{"compound": "LaLuO6Y2", "space_group": "#8", "method": "DFT-PBEsol", "unit cell volume (20 atoms) [Å³]": 275.1, "volume per atom [Å³]": 13.75}
{"compound": "CdMgTe2", "space_group": "#160", "method": "r2SCAN+rVV10", "conventional cell volume (hexagonal axes) [Å³]": 408.4, "number of formula units Z": 3, "volume per atom [Å³]": 34.03}
{"compound": "BeLi2Mo2N8Si3", "space_group": "#194", "method": "r2SCAN+rVV10", "unit-cell volume [Å³]": 582.4, "number of formula units Z": 4}
{"compound": "PdCoSi2", "space_group": "Pmc21", "method": "DFT-PBE", "unit cell volume (Z = 2) [Å³]": 106.3}
{"compound": "MgO7P2Sr", "space_group": "#14", "method": "DFT-r2SCAN", "cell volume V [Å³]": 561.0, "number of formula units Z": 4}
{"compound": "CeF6Mg", "space_group": "#148", "method": "r2SCAN+rVV10", "cell volume (hexagonal axes, Z = 3) [Å³]": 340.8}
{"compound": "AlLaNb2O8", "space_group": "#164", "method": "DFT-r2SCAN", "unit cell volume (12 atoms) [Å³]": 179.5}
{"compound": "Sr3RuC4", "space_group": "C2/m", "method": "DFT-r2SCAN", "cell volume (Z = 2) [Å³]": 298.3}
{"compound": "Al2CrMoO6", "space_group": "#146", "method": "r2SCAN+U", "unit cell volume (hexagonal axes) [Å³]": 289.2, "number of formula units Z": 3}
{"compound": "Ge2MoVZr", "space_group": "#26", "method": "PET-OMat-S (machine-learned potential)", "cell volume (Z = 2) [Å³]": 164.4}
{"compound": "CoMgO2", "space_group": "#11", "method": "r2SCAN+U", "unit cell volume [Å³]": 151.8, "number of formula units Z": 4}
{"compound": "LaAlSe2", "space_group": "P21/m", "method": "DFT-r2SCAN", "cell volume V (Z = 2) [Å³]": 196.3}
{"compound": "rhombohedral MoS2", "method": "PBE+D3(BJ)", "conventional cell volume (hexagonal axes) [Å³]": 154.4, "number of formula units Z": 3, "volume per atom [Å³]": 17.16}
{"compound": "ordered Hf0.5Ti0.5O2", "space_group": "#109", "method": "CHGNet 0.3.0 (machine-learned potential)", "unit-cell volume [Å³]": 280.7, "number of atoms in the cell": 24, "volume per atom [Å³]": 11.70}
{"compound": "A15 SnV3", "method": "HSEsol", "cell volume [Å³]": 126.7, "number of formula units Z": 2}
{"compound": "Ir4Si5", "space_group": "#11", "method": "DFT-r2SCAN", "conventional cell volume (18 atoms) [Å³]": 260.8}
{"compound": "AlIn2N2P", "space_group": "#156", "method": "HISS", "volume of the unit cell [Å³]": 197.0, "number of atoms in the cell": 12}
{"compound": "AgAl5", "space_group": "Pmmm", "method": "HSEsol", "unit cell volume (6 atoms) [Å³]": 97.64, "volume per atom [Å³]": 16.27}
{"compound": "Cr3O7Sn", "space_group": "#11", "method": "PBE+U", "volume of the unit cell [Å³]": 252.6, "number of formula units Z": 2}
{"compound": "Ca3H4N2", "space_group": "#166", "method": "r2SCAN+rVV10", "unit cell volume (hexagonal axes) [Å³]": 315.9, "number of formula units Z": 3}
{"compound": "Ba2OS3Sn", "space_group": "#71", "method": "r2SCAN+D3(BJ)", "cell volume (Z = 2) [Å³]": 335.5}
{"compound": "Sm-type Y", "method": "DFT-r2SCAN", "unit cell volume (hexagonal axes) [Å³]": 301.1, "number of atoms in the cell": 9}
{"compound": "ScAl2N3", "space_group": "Pmn21", "method": "DFT-r2SCAN", "conventional cell volume [Å³]": 132.0, "number of formula units Z": 2, "volume per atom [Å³]": 11.00}
{"compound": "Ag2NiW", "space_group": "#123", "method": "PET-OMat-S (machine-learned potential)", "volume of the unit cell (4 atoms) [Å³]": 62.50}